Simulation summary

## Mn2C (Pnnm)
r2SCAN results
conventional cell volume (6 atoms): 63.36 Å³
volume per atom: 10.56 Å³